{"compound": "GeO4Zr", "space_group": "C222_1", "method": "HSE06+BSE", "binding energy of the lowest Q = 0 exciton [eV]": 1.437, "energy of the first bright exciton [eV]": 5.265, "n(589 nm) with excitonic effects": 1.662}
{"compound": "chalcopyrite CuGaSe2", "method": "Boltzmann equation in r²SCAN", "off-diagonal share of the lattice thermal conductivity at room temperature from r2SCAN Boltzmann transport [%]": 1.62, "lattice thermal conductivity anisotropy ratio κ_max/κ_min at room temperature (BTE, r2SCAN)": 1.10, "κ_lat along the lowest-conductivity axis (T = 300 K, BTE, r²SCAN) [W/(m K)]": 8.05, "mean relative phonon linewidth at room temperature (BTE, r2SCAN) [%]": 1.68, "average lattice thermal conductivity at room temperature from the Boltzmann transport equation with r2SCAN [W/(m K)]": 8.31}
{"compound": "K3Ce3MgS8 (potassium cerium magnesium sulfide)", "space_group": "R-3m", "method": "r²SCAN+rVV10", "density of states at the Fermi energy [per eV per atom]": 0.91}
{"compound": "MgCu5Al7 intermetallic", "space_group": "Imm2", "method": "DFT-r2SCAN", "optical reflectivity R at 450 nm [%]": 74, "optical reflectivity R at 550 nm [%]": 72, "optical reflectivity R at 633 nm [%]": 66, "optical reflectivity R at 650 nm [%]": 66}
{"compound": "RbPdTl intermetallic", "space_group": "P2_1/m", "method": "DFT-HSE06", "calculated energy gap [eV]": 0.00}
{"compound": "Gd3NiAl3Ge2 (gadolinium nickel aluminum germanide)", "space_group": "P-62m", "method": "DFT-PBEsol", "density ρ [g/cm^3]": 7.288, "mean NN distance [angstrom]": 2.701, "lattice parameter a [angstrom]": 6.916, "unit cell dimension c [angstrom]": 4.162, "mean distance between the gadolinium site and the 11 closest atoms [angstrom]": 3.090}
{"compound": "AgGe2Se2Te", "space_group": "Cmc2_1", "method": "r²SCAN+rVV10", "mean Bader basin volume V_Bader of Ag [Å^3]": 23.4, "mean Bader basin volume V_Bader of Ge [Å^3]": 21.6, "mean Bader basin volume V_Bader of Te [Å^3]": 34.0, "mean Bader basin volume V_Bader of Se [Å^3]": 28.5}
{"compound": "ordered Sr0.8Ca0.2S", "space_group": "I4/mmm", "system": "holes", "method": "r²SCAN + SOC", "absolute Seebeck coefficient S(T = 300 K) at doping level N = 1e+18 cm⁻³ [uV/K]": 544, "absolute Seebeck coefficient S(T = 300 K) at doping level N = 1e+19 cm⁻³ [uV/K]": 348, "absolute Seebeck coefficient S(T = 300 K) at doping level N = 1e+20 cm⁻³ [uV/K]": 170, "absolute Seebeck coefficient S(T = 300 K) at doping level N = 1e+21 cm⁻³ [uV/K]": 59}
{"compound": "Y2NiIr3P4 (yttrium nickel iridium phosphide)", "space_group": "P-4m2", "method": "DFT-r2SCAN", "closest Ir–P contact distance [angstrom]": 2.32, "closest Ni–P contact distance [angstrom]": 2.40, "closest Y–P contact distance [angstrom]": 3.09}
{"compound": "C2O6V", "space_group": "P2_1/c", "method": "r²SCAN+U", "onset of opposite-spin states below the top of the valence band [eV]": 0.68, "CBM offset between the two spin channels [eV]": 0.70}
{"compound": "NbFeSb (niobium iron antimonide)", "space_group": "F-43m", "method": "DFT-HSE06", "elastic tensor component C33 [GPa]": 369, "elastic tensor component C44 [GPa]": 73.2, "elastic tensor component C66 [GPa]": 73.2}
{"compound": "Ba3C2F5LaN4", "space_group": "Cm", "method": "DFT-HSE06", "cell volume per atom [Å³/atom]": 16.2}
{"compound": "PdAu2Bi4 intermetallic", "space_group": "C2/m", "method": "r²SCAN+rVV10", "elastic shear modulus [GPa]": 19.7, "Young's modulus [GPa]": 54.5, "negative ratio of transverse to axial strain": 0.38, "density ρ [g/cm^3]": 12.3, "bulk modulus [GPa]": 77.5, "A^U": 0.68}
{"compound": "Rb3Sr2NpTe6 (rubidium strontium neptunium telluride)", "space_group": "C2/m", "method": "r²SCAN+rVV10 shifted to the HSE06 gap", "static refractive index n(0)": 2.77, "ε∞": 7.69, "real part of the complex refractive index at 589 nm": 2.25, "optical birefringence (λ → ∞)": 0.321, "birefringence at 589 nm": 0.884, "direct absorption onset at α = 1 μm⁻¹ [eV]": 0.85}
{"compound": "AlAs2Ga2Sb", "space_group": "Cm", "method": "DFT-r2SCAN", "remark": "without LO-TO splitting", "highest Γ-point phonon frequency [cm⁻¹]": 354}
{"compound": "CrP4 (chromium phosphide)", "space_group": "C2/m", "method": "DFT-r2SCAN", "mean Bader basin volume V_Bader of Cr [Å^3]": 10.1, "mean Bader basin volume V_Bader of P [Å^3]": 17.7}